Simulation summary

Q: What does DFT (PBEsol) give for Cd2SSe (P63mc, hexagonal)?
A: The volume of the conventional unit cell is 211.8 Å³ and the number of formula units Z is 2.

Q: What does r2SCAN+rVV10 give for MgSnSe (Cm, monoclinic)?
A: The unit cell volume is 4515 Å³, the number of formula units Z is 52 and the volume per atom is 28.94 Å³.

Task: estimate the PET-OMat-S (machine-learned potential) result for Pb3Sn3S4Se2 (P3m1).
Answer: unit cell volume 323.8 Å³ and number of formula units Z 1

Task: estimate the rVV10 result for Cu2HgPbS4 (I-42m, tetragonal).
Answer: volume of the unit cell 372.7 Å³, number of formula units Z 2 and volume per atom 23.29 Å³

Task: estimate the r2SCAN+rVV10 result for 2H-tungsten diselenide.
Answer: cell volume 124.0 Å³ and number of formula units Z 2

Q: What does r2SCAN+rVV10 give for HfZrAs2Br2 (Pmm2, orthorhombic)?
A: The conventional cell volume is 158.2 Å³ and the number of formula units Z is 1.

Q: What does r2SCAN+U+rVV10 give for CoCl2·H2O (Pna21)?
A: The unit-cell volume is 342.0 Å³, the number of formula units Z is 4 and the volume per atom is 14.25 Å³.

Q: What does r2SCAN+rVV10 give for Pb3SO6 (Cmcm)?
A: The unit cell volume is 700.1 Å³ and the number of formula units Z is 4.

Task: estimate the r2SCAN meta-GGA result for CaMgC4 (Cmmm, orthorhombic).
Answer: volume of the unit cell 181.5 Å³, number of atoms in the cell 12 and volume per atom 15.12 Å³

Task: estimate the DFT (PBEsol) result for Hf6RhSn2 (P-62m).
Answer: unit cell volume 184.6 Å³ and number of atoms in the cell 9

Q: What does Stillinger-Weber (force field) give for zinc-blende ZnSe (F-43m)?
A: The volume of the unit cell (8 atoms) is 182.2 Å³.

Q: What does DFT (PBE) give for Ru2CoPtSi8 (R-3m, rhombohedral)?
A: The unit cell volume (hexagonal axes) is 534.9 Å³, the number of formula units Z is 3 and the volume per atom is 14.86 Å³.

Task: estimate the r2SCAN+D3(BJ) result for TiPtTe4 (P2/m).
Answer: conventional cell volume 161.0 Å³ and number of formula units Z 1

Q: What does r2SCAN+U give for SrCoF4 (Ama2, orthorhombic)?
A: The volume of the unit cell (Z = 4) is 341.0 Å³ and the volume per atom is 14.21 Å³.

Q: What does r2SCAN meta-GGA give for TiAg3S4 (P-43m, cubic)?
A: The unit cell volume is 218.0 Å³ and the number of formula units Z is 1.

Task: estimate the HSE06 hybrid DFT result for Hf2ZrTiO8 (Cmmm, orthorhombic).
Answer: volume of the conventional unit cell 286.4 Å³ and number of atoms in the cell 24

Q: What does r2SCAN meta-GGA give for CoPtGeSi (P21)?
A: The volume of the unit cell is 108.1 Å³ and the number of formula units Z is 2.

Q: What does PET-MAD-S 1.6 (machine-learned potential) give for AuAlSSe (I212121, orthorhombic)?
A: The unit cell volume (16 atoms) is 357.5 Å³ and the volume per atom is 22.34 Å³.

Q: What does r2SCAN meta-GGA give for Ba2InO3Br (P4/nmm, tetragonal)?
A: The unit cell volume (Z = 2) is 283.5 Å³.

Task: estimate the r2SCAN meta-GGA result for Mn3Ir2Au (P4/mmm).
Answer: cell volume V (6 atoms) 87.00 Å³

Task: estimate the r2SCAN+rVV10 result for BiThTe (P4/nmm, tetragonal).
Answer: cell volume 186.5 Å³ and number of formula units Z 2

Task: estimate the rev-vdW-DF2 result for Ni2Se3S (Cm, monoclinic).
Answer: conventional cell volume 206.8 Å³, number of atoms in the cell 12 and volume per atom 17.23 Å³

Q: What does PET-MAD-S 1.6+D3(BJ) (machine-learned potential) give for BaCaSe2 (P63/mmc, hexagonal)?
A: The volume of the unit cell (8 atoms) is 242.1 Å³.

Q: What does r2SCAN+rVV10 give for NaSrZr2Zn6 (R3m)?
A: The conventional cell volume (hexagonal axes, Z = 3) is 664.5 Å³.